Calculated properties

In(TeO3)Br in P21/c / r2SCAN+rVV10 and r2SCAN / α_h: 5.55 / mean LO phonon frequency ω_LO: 40 meV
La4Ga3 in R-3m / DFT-r2SCAN / interband contribution to ε_2 at 3 eV: 11 / interband contribution to ε_2 at 5 eV: 5.6
Rh2SnAs in P21/m / DFT-r2SCAN / N_4d(E_F) of Rh in states/(eV·Rh atom): 0.19 / N_5s(E_F) of Sn in states/(eV·Sn atom): 0.019 / N_5p(E_F) of Sn in states/(eV·Sn atom): 0.13 / N_4s(E_F) of As in states/(eV·As atom): 0.026 / N_4p(E_F) of As in states/(eV·As atom): 0.14
Si(100)–Pt2Si interface, with Mg segregated at the interface / DFT-r2SCAN / interfacial energy per unit area (γ_int): 0.44 J/m2
MgTiPt2Sb2 in I-42d / DFT-r2SCAN / electron occupation of the 5p subshell per antimony atom: 3.8 / VBM-referenced center of mass of the occupied Sb 5p partial DOS: -3.89 eV
Ba2GeSi3O10 in P21 / DFT-r2SCAN / n-type DOS effective mass: 0.52 mₑ / effective density of states for electrons at T = 300 K: 9.3e+18 cm^-3 / energy distance from the lowest conduction band to the next: 0.58 eV / effective hole mass: 7.3 mₑ / effective hole mass for density of states calculations: 7.9 mₑ / effective valence band density of states (300 K): 5.6e+20 cm^-3
MgNbRu2 in P4/mmm / DFT-r2SCAN / interband contribution to ε_2 at 3 eV: 33 / interband contribution to ε_2 at 5 eV: 8.4
Mn3As in P6322 / rMS-RPBEl (remark: not the ground state; doubtful: the cells may be in different spin or electronic states, so their differences needn't come from the stated change) / magnetization M: 1.55 μB per atom